compound, space group, case, measured, functional, remark, result
C3H3BrO2, Cmc21, at 4 GPa, -, HSE06+BSE, -, binding energy of the lowest direct exciton 1.492 eV; energy of the lowest bright exciton 3.203 eV; onset of strong absorption (10 per μm) 3.065 eV
Al2TeSe4, I4/m, -1% uniaxial strain along [110], -, G0W0+BSE, "doubtful: the k-mesh, or the interpolation on it, may be too coarse", binding energy of the lowest direct exciton 0.396 eV
C4H6, C2/m, -, -, HSE06+BSE, -, binding energy of the lowest direct exciton 2.237 eV; energy of the lowest bright exciton 4.287 eV; refractive index at 589 nm with excitons 1.742
C8H26Al2N4, P-1, at 1.5 GPa, -, G0W0+BSE, -, binding energy of the lowest direct exciton 0.974 eV; energy of the lowest bright exciton 5.375 eV; refractive index at 589 nm with excitons 1.702
CS2, P42/mnm, -, -, G0W0+BSE, -, binding energy of the lowest direct exciton 2.278 eV; energy of the lowest bright exciton 3.643 eV; refractive index at 589 nm with excitons 1.859
Mg3ZnO4, P3m1, +1.5% biaxial strain in the (0001) plane, -, HSE06+BSE, -, binding energy of the lowest direct exciton 0.649 eV; energy of the lowest bright exciton 3.178 eV; refractive index at 589 nm with excitons 1.879
TeP2O6F2, P-3, -1% biaxial strain in the (0001) plane, -, HSE06+BSE, -, binding energy of the lowest direct exciton 1.047 eV; energy of the lowest bright exciton 4.177 eV; refractive index at 589 nm with excitons 1.924
Ba2AlTaO6, Fm-3m, at 10 GPa, -, G0W0+BSE, -, binding energy of the lowest direct exciton 0.717 eV; refractive index at 589 nm with excitons 2.192
ZnY2F8, C2/m, -, -, HSE06+BSE, -, binding energy of the lowest direct exciton 2.578 eV; refractive index at 589 nm with excitons 1.602
AlCl3, R-3, on the lattice of CoCl3, unstrained AlCl3 (hexagonal): refractive index 1.56 (at 589 nm), HSE06+BSE, -, binding energy of the lowest direct exciton 1.414 eV; refractive index at 589 nm with excitons 1.980
C10HgMn2O10, P-1, +4.5% biaxial strain in the (010) plane, -, G0W0+BSE, -, binding energy of the lowest direct exciton 1.194 eV; energy of the lowest bright exciton 3.736 eV; refractive index at 589 nm with excitons 1.992
LaAgF4, P4/mmm, -, -, HSE06+BSE, doubtful, binding energy of the lowest direct exciton 1.862 eV; refractive index at 589 nm with excitons 1.590
CaHF, P4/nmm, -, -, HSE06+BSE, -, binding energy of the lowest direct exciton 0.865 eV; refractive index at 589 nm with excitons 1.846
Cs2MgC2O6, R-3m, -, -, HSE06+BSE, -, binding energy of the lowest direct exciton 1.467 eV; refractive index at 589 nm with excitons 1.673
RbKNaTiOF5, Imm2, -, -, HSE06+BSE, -, binding energy of the lowest direct exciton 4.298 eV
CaMoO4, P4/nbm, -, "CaMoO4 (powellite, tetragonal, I41/a): refractive index 1.974 (at 589 nm)", HSE06+BSE, -, binding energy of the lowest direct exciton 1.591 eV; energy of the lowest bright exciton 3.640 eV; refractive index at 589 nm with excitons 2.072
Ba3HfZrTiO9, P3m1, -1% biaxial strain in the (0001) plane, -, HSE06+BSE, -, binding energy of the lowest direct exciton 0.728 eV; energy of the lowest bright exciton 3.886 eV; refractive index at 589 nm with excitons 2.229
H2HgF4, C2/m, at 3 GPa, -, G0W0+BSE, -, binding energy of the lowest direct exciton 1.642 eV; refractive index at 589 nm with excitons 1.536
Xe, Im-3m, -, "Xe (solid, Fm-3m): exciton binding energy 1 eV (single crystal, n=1 Frenkel exciton), refractive index 1.485 (at 589 nm, 80 K)", G0W0+BSE, -, binding energy of the lowest direct exciton 1.578 eV; energy of the lowest bright exciton 7.858 eV; refractive index at 589 nm with excitons 1.486
Na3AlF6, I4/mmm, at 5 GPa, "Na3AlF6 (cryolite, P21/c) at ambient pressure: refractive index 1.34 (at 589 nm, 293 K)", HSE06+BSE, -, binding energy of the lowest direct exciton 1.895 eV; energy of the lowest bright exciton 6.313 eV; refractive index at 589 nm with excitons 1.377
RaCaScBiO6, F-43m, -, -, HSE06+BSE, -, binding energy of the lowest direct exciton 0.590 eV; refractive index at 589 nm with excitons 2.191
TlHgNO3Cl2, P63/mmc, -, -, HSE06+BSE, -, binding energy of the lowest direct exciton 2.889 eV; energy of the lowest bright exciton 3.716 eV
AuC6F5, Cmcm, -, -, HSE06+BSE, -, binding energy of the lowest direct exciton 0.990 eV
Cs2RbTlF4, P2/m, -, -, HSE06+BSE, -, binding energy of the lowest direct exciton 1.384 eV; energy of the lowest bright exciton 4.195 eV; refractive index at 589 nm with excitons 1.791
CH4N2Se, P21212, at 2 GPa, -, HSE06+BSE, -, binding energy of the lowest direct exciton 1.225 eV; energy of the lowest bright exciton 3.166 eV; refractive index at 589 nm with excitons 2.084
Rb2LiScF6, Fm-3m, -, -, HSE06+BSE, -, binding energy of the lowest direct exciton 3.196 eV; energy of the lowest bright exciton 6.547 eV; refractive index at 589 nm with excitons 1.557
YSbO3, R3m, -, -, HSE06+BSE, -, binding energy of the lowest direct exciton 0.562 eV; energy of the lowest bright exciton 4.432 eV; refractive index at 589 nm with excitons 2.106
wolframite InTaO4, P2/c, -1% uniaxial strain along [010], -, HSE06+BSE, -, binding energy of the lowest direct exciton 0.516 eV; refractive index at 589 nm with excitons 2.232
C4H4O2, P21, -, -, HSE06+BSE, -, binding energy of the lowest direct exciton 2.977 eV; energy of the lowest bright exciton 3.479 eV
NaK2Cl3, I4/mmm, -, -, HSE06+BSE, -, binding energy of the lowest direct exciton 1.163 eV; energy of the lowest bright exciton 5.147 eV; refractive index at 589 nm with excitons 1.713
TiO2, Ama2, on the lattice of GeO2, "unstrained TiO2 (anatase, I41/amd): refractive index 2.52; unstrained TiO2 (rutile, P42/mnm): exciton binding energy 6 meV", HSE06+BSE, -, binding energy of the lowest direct exciton 1.480 eV; energy of the lowest bright exciton 4.399 eV; onset of strong absorption (10 per μm) 4.213 eV; reflectance at 589 nm 12.04 %; refractive index at 589 nm 2.063
Rb2MgMnF6, P4/mmm, "+1.5% biaxial strain in the (001) plane, other dimensions held", -, HSE06+BSE, not the ground state, binding energy of the lowest direct exciton 2.062 eV; refractive index at 589 nm with excitons 1.466